First-principles data

[Boltzmann equation in r2SCAN] ZrCuSiAs-type ZnLaAsO, temperature: 300: average κL at 300 K (BTE, r2SCAN) = 5.93 W/(m K), κ_lat along the lowest-conductivity axis (T = 300 K, r²SCAN) = 3.07 W/(m K), r2SCAN anisotropy ratio (max/min) of the lattice thermal conductivity κL at 300 K = 2.4, mode-averaged phonon linewidth normalized by frequency at 300 K with the r2SCAN meta-GGA = 2.0 %, off-diagonal share of the lattice thermal conductivity at 300 K from r2SCAN Boltzmann transport = 2.39 %
[Boltzmann equation in r2SCAN] KBaBiUO7 (space group Imma), temperature: 300: average κL at 300 K (BTE, r2SCAN) = 1.88 W/(m K), lowest principal lattice thermal conductivity at 300 K from the phonon Boltzmann equation with r2SCAN force constants = 1.62 W/(m K), lattice thermal conductivity anisotropy ratio κ_max/κ_min at 300 K (BTE, r2SCAN) = 1.30, mean phonon Γ/ω at 300 K (r2SCAN BTE) = 4.41 %, off-diagonal share of the lattice thermal conductivity at 300 K from r2SCAN Boltzmann transport = 23.58 %
[Boltzmann equation in r2SCAN+rVV10] InS (space group P63/mmc), temperature: 300, grain: 20: average κL at 300 K (BTE, r2SCAN) = 10.99 W/(m K), lowest principal lattice thermal conductivity at 300 K from the phonon Boltzmann equation with r2SCAN force constants = 2.14 W/(m K), lattice thermal conductivity anisotropy ratio κ_max/κ_min at 300 K (BTE, r2SCAN) = 7.20, mean phonon Γ/ω at 300 K (r2SCAN BTE) = 0.68 %, off-diagonal share of the lattice thermal conductivity at 300 K from r2SCAN Boltzmann transport = 0.36 %, direction-averaged lattice thermal conductivity κL for 20 nm grains at 300 K from dispersion-corrected r2SCAN = 2.7 W/(m K)